compound & symmetry & method & result \\
\hline
In1 Mg1 Pt2 Sr1 & I-4m2 & r2SCAN & EFG Vzz (Sr) 6.89 ×10²¹ V/m²; electric field gradient asymmetry η at the strontium nucleus 0.00; absolute value of the nuclear quadrupole coupling constant of strontium 50.8 MHz; highest-frequency Sr NQR line 8.47 MHz; EFG Vzz (Mg) 0.33 ×10²¹ V/m²; electric field gradient asymmetry η at the magnesium nucleus 0.00 \\
Ag1 La2 Sb4 & P-4m2 & r2SCAN+rVV10 & EFG Vzz (La) 3.23 ×10²¹ V/m²; electric field gradient asymmetry η at the lanthanum nucleus 0.72; absolute value of the nuclear quadrupole coupling constant of lanthanum 16.1 MHz; highest-frequency La NQR line 3.26 MHz; EFG Vzz (Ag) 1.88 ×10²¹ V/m²; electric field gradient asymmetry η at the silver nucleus 0.00 \\
Ba2H3I & P-3m1 & r2SCAN & EFG Vzz (Ba) 5.91 ×10²¹ V/m²; electric field gradient asymmetry η at the barium nucleus 0.00; absolute value of the nuclear quadrupole coupling constant of barium 33.7 MHz; highest-frequency Ba NQR line 16.9 MHz; EFG Vzz (I) 6.27 ×10²¹ V/m²; electric field gradient asymmetry η at the iodine nucleus 0.00 \\
Ac1 Li1 N4 Zr2 & Cmcm & r2SCAN & EFG Vzz (Zr) -5.41 ×10²¹ V/m²; electric field gradient asymmetry η at the zirconium nucleus 0.68; absolute value of the nuclear quadrupole coupling constant of zirconium 23.0 MHz; highest-frequency Zr NQR line 6.42 MHz \\
Ge1 Hg2 Se1 & Pmn2_1 & r2SCAN+rVV10 & EFG Vzz (Ge) -5.28 ×10²¹ V/m²; electric field gradient asymmetry η at the germanium nucleus 0.11; absolute value of the nuclear quadrupole coupling constant of germanium 25.0 MHz; highest-frequency Ge NQR line 4.16 MHz; EFG Vzz (Se) -7.55 ×10²¹ V/m²; electric field gradient asymmetry η at the selenium nucleus 0.23 \\
Cd1 K1 Na1 O2 & C2/c & r2SCAN & EFG Vzz (K) -2.50 ×10²¹ V/m²; electric field gradient asymmetry η at the potassium nucleus 0.84; absolute value of the nuclear quadrupole coupling constant of potassium 3.64 MHz; highest-frequency K NQR line 2.03 MHz; EFG Vzz (Na) -1.74 ×10²¹ V/m²; electric field gradient asymmetry η at the sodium nucleus 0.36 \\
Ca2AsP & P3m1 & r2SCAN+rVV10 & EFG Vzz (As) 35.1 ×10²¹ V/m²; electric field gradient asymmetry η at the arsenic nucleus 0.00; absolute value of the nuclear quadrupole coupling constant of arsenic 264 MHz; highest-frequency As NQR line 132 MHz; EFG Vzz (P) 13.4 ×10²¹ V/m²; electric field gradient asymmetry η at the phosphorus nucleus 0.00 \\
C6H24Br2N4O2 & P2_1/c & r2SCAN+rVV10 & EFG Vzz (O) -12.9 ×10²¹ V/m²; electric field gradient asymmetry η at the oxygen nucleus 0.86; absolute value of the nuclear quadrupole coupling constant of oxygen 7.97 MHz; highest-frequency O NQR line 2.16 MHz; EFG Vzz (Br) -5.29 ×10²¹ V/m²; electric field gradient asymmetry η at the bromine nucleus 0.66 \\
Ag1 Cl6 Li2 Ni1 & P1 & r2SCAN+U & EFG Vzz (Ag) -8.53 ×10²¹ V/m²; electric field gradient asymmetry η at the silver nucleus 0.04; EFG Vzz (Ni) -4.73 ×10²¹ V/m²; electric field gradient asymmetry η at the nickel nucleus 0.21; absolute value of the nuclear quadrupole coupling constant of nickel 18.5 MHz; highest-frequency Ni NQR line 9.34 MHz \\
Cu1 Rh2 V1 & Pmmn & r2SCAN & EFG Vzz (Cu) 0.48 ×10²¹ V/m²; electric field gradient asymmetry η at the copper nucleus 0.65; absolute value of the nuclear quadrupole coupling constant of copper 2.53 MHz; highest-frequency Cu NQR line 1.35 MHz \\
Ca3 Nb1 Pd12 & P4/mmm & r2SCAN & EFG Vzz (Nb) -0.66 ×10²¹ V/m²; electric field gradient asymmetry η at the niobium nucleus 0.00; absolute value of the nuclear quadrupole coupling constant of niobium 5.12 MHz; highest-frequency Nb NQR line 0.854 MHz \\
Hf3Zr3GeSb2 & P-62m & r2SCAN & EFG Vzz (Sb) 1.15 ×10²¹ V/m²; electric field gradient asymmetry η at the antimony nucleus 0.00; absolute value of the nuclear quadrupole coupling constant of antimony 15.0 MHz; highest-frequency Sb NQR line 4.51 MHz \\
Ag9 Sr1 Zn3 & C2/m & r2SCAN & EFG Vzz (Sr) 0.49 ×10²¹ V/m²; electric field gradient asymmetry η at the strontium nucleus 0.59; absolute value of the nuclear quadrupole coupling constant of strontium 3.63 MHz; highest-frequency Sr NQR line 0.588 MHz \\
K3LuCl6 & R-3 & r2SCAN+rVV10 & EFG Vzz (Lu) -0.23 ×10²¹ V/m²; electric field gradient asymmetry η at the lutetium nucleus 0.00; absolute value of the nuclear quadrupole coupling constant of lutetium 19.0 MHz; highest-frequency Lu NQR line 4.07 MHz; EFG Vzz (Cl) 3.84 ×10²¹ V/m²; electric field gradient asymmetry η at the chlorine nucleus 0.17 \\
Ir1 Ni2 Sr2 & C2/c & r2SCAN & EFG Vzz (Sr) -4.80 ×10²¹ V/m²; electric field gradient asymmetry η at the strontium nucleus 0.66; absolute value of the nuclear quadrupole coupling constant of strontium 35.4 MHz; highest-frequency Sr NQR line 5.68 MHz; EFG Vzz (Ni) 3.32 ×10²¹ V/m²; electric field gradient asymmetry η at the nickel nucleus 0.72 \\
K3ZrSe3 & C2/m & r2SCAN+rVV10 & EFG Vzz (Zr) -9.06 ×10²¹ V/m²; electric field gradient asymmetry η at the zirconium nucleus 0.67; absolute value of the nuclear quadrupole coupling constant of zirconium 38.6 MHz; highest-frequency Zr NQR line 10.8 MHz \\